formula & space group & case & functional & result \\
\hline
Cu2 P1 Sn1 & Pmmn & - & r2SCAN & copper 3d density of states at the Fermi energy per eV per copper atom 0.17; tin 5s density of states at the Fermi energy per eV per tin atom 0.13; tin 5p density of states at the Fermi energy per eV per tin atom 0.41; phosphorus 3p density of states at the Fermi energy per eV per phosphorus atom 0.60 \\
thorium oxide selenide & P4/nmm & point defect O_Se, defect formation energy minimized over growth conditions & r2SCAN with HSE06 band edges & E_form at the VBM (q = 0) 1.75 eV \\
Al1 B1 N2 & P2 & - & r2SCAN & ion-clamped dielectric constant 4.26; frequency of the lowest-lying optic mode at the zone centre 57 cm⁻¹; highest Γ-point phonon frequency including LO–TO splitting 1588 cm⁻¹; mean wavenumber of the polar vibrational modes 149 cm⁻¹ \\
ordered GeTe0.875Se0.125 & R3m & - & r2SCAN+rVV10 & cell volume per atom 26.8 Å³ per atom \\
ordered SrZn1.5Cd2.5 & P-4m2 & lattice fixed to that of Sr2Zn3Al5 & WC & calculated energy gap 0.00 eV \\
Ag3 Ga3 Se8 Si1 & P-4 & - & r2SCAN and r2SCAN+rVV10 & ion-clamped dielectric constant 7.08; lattice contribution to the static dielectric constant 2.61; refractive index 2.66; birefringence δ 0.039; reflectance R (hν < Eg) 0.206; electronic contribution to the polarizability 59.3 Å³ per formula unit \\
Ge2 Nb2 Ru3(10-11) surface & R3m & top layer half a layer of Ge, then Ru, Nb, Ru, Ge and Ru, from the bulk band edges & HSE06 & E_vac − E_VBM 4.62 eV \\
As6 Ru7 U4 & Im-3m & - & r2SCAN & calculated energy gap 0.00 eV \\
Pt4Cu5Al & P-1 & - & r2SCAN & mean imaginary part of the interband dielectric function from 800 to 2500 nm 27 \\
Ga4 Sb2 Sn1 Te1(102) surface & I-42m & - & the study of adsorption in HSE06+D4 (starting from r2SCAN+rVV10's structures) & O adsorption energy (HSE06+D4) 0.50 eV; S adsorption energy (HSE06+D4) -0.63 eV; oxygen adsorption energy minus sulfur adsorption energy using HSE06 with the D4 dispersion correction 1.133 eV \\
KNaGe2As2 & P3m1 & (11-20) surface, 5.7 Å film & HSE03 & calculated minimum direct band gap 1.530 eV \\
Co1 Ga1 Se3 & Pnma & - & r2SCAN & cell volume per atom 22.4 Å³ per atom \\